Simulation summary

Compound & Symmetry & Theory & Largest component of the Pockels tensor [pm/V] & max. electro-optic FOM (n³r) [pm/V] & Highest n³r normalized by the relative permittivity in the field direction [pm/V] \\
\hline
rhombohedral AuSiP & R3m & DFT (r2SCAN) & 1.04 & 48.3 & 3.66 \\